Calculated properties

1. Co2Ni9Ir (P4/mmm): r2SCAN abs(m_spin) on Co (SOC) 2.05 μB, abs(m_spin) on Ir (SOC) 0.71 μB, total spin magnetic moment with spin-orbit coupling 11.43 μB per formula unit
2. CsPuO2(CO3) (P6_3/mmc): r2SCAN+U abs(m_spin) on Pu (SOC) 2.35 μB
3. Sr2NiTeO6 (P2_1/c): r2SCAN+U abs(m_spin) on Ni (SOC) 1.71 μB
4. NiRhIr (C2/m): r2SCAN abs(m_spin) on Ni (SOC) 0.53 μB, abs(m_spin) on Rh (SOC) 0.24 μB, total spin magnetic moment with spin-orbit coupling 0.83 μB per formula unit